First-principles data

r2SCAN predicts that the complex formed by substitutional germanium on the zirconium site and a zirconium-site vacancy in monoclinic ZrO2 (space group P21/c, #14) (remark: Ge_Zr–v_Zr(-4) may not be converged) has a metastable transition level above valence band (-3/-4) of 1.40 eV and a metastable transition level above valence band (-4/-5) of 3.61 eV.
HSE06 predicts that the complex formed by substitutional fluorine on the oxygen site and an interstitial nitrogen atom in monoclinic HfO2 (space group P21/c, #14) (remark: F_O–N_i(-2) can rearrange into a lower defect; F_O–N_i can rearrange into a lower defect) has a metastable transition level above valence band (-1/-2) of 2.63 eV and a metastable transition level below conduction band (-1/-2) of 3.06 eV.